DFT results

r²SCAN predicts that BaZr$_2$GeO in P4/nmm (remark: the magnetic order is undecided) has a net magnetic moment of 0.1 μB per formula unit.

r²SCAN predicts that UHfZr$_2$C$_4$ in R3m has a net magnetic moment of 0.00 μB per formula unit.

r²SCAN predicts that AcAlO$_3$ in Pm-3m has a net magnetic moment of 0.00 μB per formula unit.

r²SCAN gives LiIn$_3$W$_5$O$_{20}$ in Pc a net magnetic moment of 0.00 μB per formula unit.

r²SCAN gives Ta$_2$AuB in Cmcm a net magnetic moment of 0.00 μB per formula unit.

r²SCAN predicts that Cs$_2$AgLaF$_6$ in Fm-3m has a net magnetic moment of 0.00 μB per formula unit.

r²SCAN predicts that Ru3Al2Co7 in P3m1 (remark: another spin order may be lower) has a net magnetic moment of 11.06 μB per formula unit.

r²SCAN predicts that Hf$_2$Zr$_8$NiSb$_5$ in I422 has a net magnetic moment of 0.00 μB per formula unit.

GGA-PBEsol gives In2RuFeO6 in R3 (remark: another spin order may be lower) a net magnetic moment of 3.55 μB per formula unit.

r²SCAN gives Cu$_2$HgSiTe$_3$S in Cm a net magnetic moment of 0.00 μB per formula unit.

r²SCAN predicts that Li$_2$ZnF$_4$ in C2/m has a net magnetic moment of 0.00 μB per formula unit.

r²SCAN gives FeTc$_3$O$_{12}$ in R3c a net magnetic moment of 0.00 μB per formula unit.

r²SCAN gives C14 Mo$_2$Co$_3$Si (remark: the magnetic order is undecided) a net magnetic moment of 0.68 μB per formula unit.

r²SCAN gives Bi$_3$RuO$_7$ in C222$_1$ a net magnetic moment of 0.00 μB per formula unit.

r²SCAN predicts that Ca4MgCo3S8 in Fmm2 (remark: another spin order may be lower) has a net magnetic moment of 7.02 μB per formula unit.

GGA-PBE predicts that pyrochlore WO$_3$ has a net magnetic moment of 0.00 μB per formula unit.